According to PET-OMat-S (machine-learned potential), Mn7Sn (space group Fm-3m) has a unit cell volume of 416.6 Å³ and a number of atoms in the cell of 32.
At the r²SCAN level, TaPd6Al (space group P4/mmm) shows a unit cell volume of 118.8 Å³ and a number of atoms in the cell of 8.
According to LDA, Pt2S2Se4Ti (space group C2/m) has a unit cell volume of 347.5 Å³, a number of atoms in the cell of 18 and a volume per atom of 19.30 Å³.
According to r2SCAN-L, Al5NiY3 (space group P-62m) has a unit cell volume (9 atoms) of 178.1 Å³.
According to PBEsol, NiPd3Zn2 (space group Cmmm) has a unit cell volume (Z = 4) of 318.7 Å³ and a volume per atom of 13.28 Å³.
At the r²SCAN level, C2FNTh3 (space group R-3m) shows a unit cell volume (hexagonal axes) of 761.5 Å³ and a number of atoms in the cell of 42.
At the rigid-ion Morse (force field) level, hexagonal germania shows a unit cell volume (9 atoms) of 149.6 Å³.
According to r²SCAN, 3R-silver aluminate has a unit cell volume (hexagonal axes, 12 atoms) of 131.9 Å³.
At the PBE level, Y2GeO5 (space group C2/c) shows a unit cell volume (Z = 8) of 932.8 Å³.
At the r²SCAN level, NpAl3 (space group Pm-3m) shows a unit cell volume of 76.13 Å³ and a number of atoms in the cell of 4.
At the PET-OMat-S (machine-learned potential) level, Ag (space group Im-3m) shows a unit cell volume (2 atoms) of 35.81 Å³.
According to PBEsol, rhombohedral antimony (space group R-3m) has a unit cell volume (hexagonal axes, 6 atoms) of 178.9 Å³.
At the r2SCAN+rVV10 level, O6Sc2SnTi (space group P-3) shows a unit cell volume (Z = 4) of 543.2 Å³.
At the r2SCAN+rVV10 level, Mn3Ni6Pd2Pt (space group C2/m) shows a unit cell volume of 296.4 Å³ and a number of formula units Z of 2.
At the r2SCAN+rVV10 level, Cs2KAu3Bi2 (space group R3m) shows a unit cell volume (hexagonal axes) of 829.2 Å³, a number of formula units Z of 3 and a volume per atom of 34.55 Å³.
At the PBEsol level, Fe4Pt5 (space group I4/mmm) shows a unit cell volume (Z = 2) of 245.8 Å³.
According to r²SCAN, CrIr5 (space group P4/mmm) has a unit cell volume of 82.57 Å³, a number of formula units Z of 1 and a volume per atom of 13.76 Å³.
At the r2SCAN+rVV10 level, NbIBr3 (space group Immm) shows a unit cell volume (Z = 4) of 619.6 Å³ and a volume per atom of 30.98 Å³.
According to PBEsol, K3Tl2InI6 (space group Cm) has a unit cell volume (Z = 2) of 1012 Å³.
At the r²SCAN level, Ba2BrH3 (space group P-3m1) shows a unit cell volume (Z = 1) of 131.2 Å³.
At the r2SCAN+rVV10 level, CsInSe3Yb (space group Cmcm) shows a unit cell volume of 771.4 Å³, a number of formula units Z of 4 and a volume per atom of 32.14 Å³.
At the r2SCAN+rVV10 level, ZnIn2F4 (space group P21/m) shows a unit cell volume (Z = 2) of 230.3 Å³.
According to PET-OMat-S (machine-learned potential), CaPt2SnZn (space group P4/nmm) has a unit cell volume of 207.5 Å³ and a number of atoms in the cell of 10.
According to OFR2, Mn3Sn (space group Fm-3m) (remark: not the ground state) has a unit cell volume (16 atoms) of 225.4 Å³ and a volume per atom of 14.09 Å³.
According to r2SCAN+rVV10, NiSnO2(OH)2 (space group P21/c) has a unit cell volume (Z = 2) of 138.4 Å³.
According to PBE+D3(BJ), CuPt-ordered AlAs2Ga has a unit cell volume (hexagonal axes) of 274.3 Å³ and a number of formula units Z of 3.
At the r²SCAN level, InPd4Sc2Zn (space group R-3m) shows a unit cell volume (hexagonal axes, Z = 3) of 398.6 Å³.
At the PET-OMat-S (machine-learned potential) level, Fe4HfMo (space group P6_3mc) shows a unit cell volume of 155.9 Å³ and a number of atoms in the cell of 12.
According to r²SCAN, ScTi3Co4 (space group P4/mmm) has a unit cell volume (8 atoms) of 110.9 Å³ and a volume per atom of 13.86 Å³.
At the GFN1-xTB (tight binding) level, diamond-cubic germanium (space group Fd-3m) shows a unit cell volume (8 atoms) of 195.0 Å³ and a volume per atom of 24.38 Å³.
According to r2SCAN+U, weberite-type Ag2CrF7Mg (space group Imma) has a unit cell volume (44 atoms) of 571.1 Å³ and a volume per atom of 12.98 Å³.
According to r²SCAN, Tl3FeO6 (space group Ia-3) has a unit cell volume of 1093 Å³ and a number of formula units Z of 8.